formula; space group; method; result
orthorhombic calcium lanthanum telluride CaLaTe2; No. 59; DFT (PBE); ΔEf -1.6 eV atom⁻¹
rhombohedral potassium tin sulfide KSn2S4; No. 166; HSE06 hybrid DFT; computed band gap 0.0 eV